DFT results

WVC2 (tungsten vanadium carbide) (P-3m1, No. 164) was studied in revPBE, where its ΔHf equals -0.1 eV per atom.

TiMoSi2 (Pmn21) was studied in DFT-PBEsol, where its ΔHf equals -0.6 eV per atom.